Q: What does r2SCAN give for YHf2N3 in P63/mmc?
A: The unit cell volume (12 atoms) is 151.4 Å³.

Task: estimate the r2SCAN result for half-Heusler LiMgSb in F-43m.
Answer: unit cell volume (Z = 4) 291.8 Å³

Q: What does r2SCAN give for Sc8MgTi9B36 in R-3m?
A: The unit cell volume (hexagonal axes, 162 atoms) is 1495 Å³ and the volume per atom is 9.230 Å³.

Task: estimate the r2SCAN result for InAlN2 in Pmc21.
Answer: unit cell volume 102.2 Å³ and number of formula units Z 2